Simulation summary

* monoclinic GaSb₃P₃As (space group No. 6): r2SCAN (remark: doubtful: it relaxed to a cell whose proportions differ from the given one's by over 8%) unit cell volume 193.9 Å³, number of formula units Z 1, volume per atom 24.24 Å³
* stillwellite-type PbBPO₅: MACE-MPA-0 (machine-learned potential) cell volume V (Z = 3) 297.3 Å³
* tetragonal GaNb₂Ti (space group No. 131): PBEsol unit cell volume 131.7 Å³, number of formula units Z 2
* rhombohedral LaKTe₂ (space group No. 166): PBEsol volume of the conventional unit cell (hexagonal axes) 452.0 Å³, number of atoms in the cell 12, volume per atom 37.67 Å³
* YScN2 (space group Cm): PBEsol unit cell volume 408.1 Å³, number of formula units Z 8
* MgNiF6 (space group R-3m): r2SCAN+U+rVV10 conventional cell volume (hexagonal axes) 322.6 Å³, number of atoms in the cell 24
* trigonal Pd₂CeMgP₂ (space group No. 164): HSE06 unit cell volume 102.5 Å³, number of formula units Z 1
* tetragonal RuLaBa₂S₂O₄ (space group No. 139): PBEsol (remark: not the ground state) volume of the conventional unit cell 378.6 Å³, number of formula units Z 2, volume per atom 18.93 Å³
* orthorhombic Ag₄Sr₂Ba (space group No. 71): HISS unit-cell volume (Z = 2) 453.5 Å³, volume per atom 32.39 Å³
* B2 PdAl (space group Pm-3m): RPBE unit cell volume 29.71 Å³, number of atoms in the cell 2
* BaLa4 (space group I4/mmm): r2SCAN cell volume V (Z = 2) 409.3 Å³, volume per atom 40.93 Å³
* zincblende AlAs: PBE volume of the conventional unit cell 187.8 Å³, number of atoms in the cell 8
* Cs2RuF6 (space group Fm-3m): r2SCAN unit-cell volume (36 atoms) 730.6 Å³
* triclinic GeNb₂Te₄ (space group No. 2): r2SCAN+rVV10 volume of the unit cell (Z = 2) 370.2 Å³
* cubic perovskite CaCsF₃ (space group No. 221): r2SCAN cell volume V (5 atoms) 92.00 Å³, volume per atom 18.40 Å³
* M-type TaYO₄: PBEsol conventional cell volume 289.8 Å³, number of atoms in the cell 24
* Ti (space group Fm-3m): GFN1-xTB (tight binding) volume of the unit cell (4 atoms) 73.47 Å³
* rhombohedral LuClAt₂ (space group No. 160): r2SCAN+D3(BJ) conventional cell volume (hexagonal axes, 12 atoms) 421.8 Å³
* monoclinic Al₂CaBa₂As₄ (space group No. 12): r2SCAN unit cell volume (18 atoms) 488.1 Å³
* tetragonal Cu₂MnZr (space group No. 99): PET-OMat-S (machine-learned potential) conventional cell volume 182.9 Å³, number of atoms in the cell 12
* SnSe (space group Cc): r2SCAN+rVV10 volume of the conventional unit cell (8 atoms) 217.7 Å³, volume per atom 27.21 Å³
* Zn2SnO3(CO3) (space group P-1): r2SCAN+rVV10 volume of the unit cell 643.8 Å³, number of atoms in the cell 60
* monoclinic NiCoGeSi (space group No. 4): PET-OMat-S (machine-learned potential) unit-cell volume 95.61 Å³, number of atoms in the cell 8, volume per atom 11.95 Å³
* trigonal Ga₅In₃Se₅S₃ (space group No. 156): rVV10 conventional cell volume 419.2 Å³, number of formula units Z 1, volume per atom 26.20 Å³
* ilmenite-type MnNiO₃: r2SCAN+rVV10 conventional cell volume (hexagonal axes) 276.3 Å³, number of formula units Z 6
* cubic Sc₄P₃Se (space group No. 221): PET-OMAD-S (machine-learned potential) unit cell volume (Z = 1) 147.1 Å³, volume per atom 18.39 Å³
* rhombohedral MoZr₂Y₁₂LaO₂₄ (space group No. 148): r2SCAN unit-cell volume (hexagonal axes, 120 atoms) 1769 Å³
* Zr2Ni (space group I4/mcm): LDA conventional cell volume (12 atoms) 206.4 Å³
* tetragonal TiHf₂SiO₈ (space group No. 119): PBE unit cell volume (Z = 2) 278.1 Å³
* W4Al (space group I4/m): r2SCAN volume of the unit cell 156.5 Å³, number of formula units Z 2, volume per atom 15.65 Å³
* half-Heusler NiMnSb: r2SCAN cell volume V 205.0 Å³, number of atoms in the cell 12, volume per atom 17.08 Å³
* SiGe (space group R-3m): PBEsol volume of the conventional unit cell (hexagonal axes) 255.6 Å³, number of formula units Z 6, volume per atom 21.30 Å³